- F2 O3 Te2 in No. 2: r2SCAN+rVV10 volume of the conventional unit cell 198.4 Å³, number of atoms in the cell 14